compound; symmetry; method; hull distance [meV per atom]; D_calc [g/cm³]
Np2O(PO4)2; Cmce; r²SCAN+U; 0.0; 5.59